Formula  Space group  Functional  Result
AgNiPS4  P1, No. 1  r2SCAN+rVV10  conventional cell volume 1189 Å³; number of formula units Z 9; volume per atom 18.88 Å³
stannous oxide (SnO)  Pca21, No. 29  LDA+U  unit cell volume 140.5 Å³; number of atoms in the cell 8
Ba2Cd2As2O  I4/mmm, No. 139  MACE-MPA-0 (machine-learned potential)  conventional cell volume (Z = 2) 367.8 Å³
CdIr2Sn2  P-3m1, No. 164  HISS  cell volume 94.94 Å³; number of formula units Z 1
ScCr2Si2  I4/mmm, No. 139  DFT (r2SCAN)  volume of the conventional unit cell 156.5 Å³; number of atoms in the cell 10
LiI  Fm-3m  optB88-vdW  unit cell volume 214.4 Å³; number of atoms in the cell 8
HfIrGe2  P4/nmm, No. 129  DFT (PBEsol)  cell volume V 133.4 Å³; number of atoms in the cell 8
Ba5PdPb2  Fmmm  DFT (r2SCAN)  unit cell volume (64 atoms) 2674 Å³
Ca2Pb4Se3S3  Pmmm  hybrid DFT (HSE06)  cell volume V 324.9 Å³; number of formula units Z 1; volume per atom 27.08 Å³
NaLi3(SO4)2  P2, No. 3  hybrid DFT (HSE06)  unit-cell volume 168.0 Å³; number of formula units Z 1
Te2O3F2  P-1  r2SCAN+D4  cell volume V 202.0 Å³; number of formula units Z 2
BaPd5  P6/mmm, No. 191  DFT (r2SCAN)  cell volume 116.0 Å³; number of formula units Z 1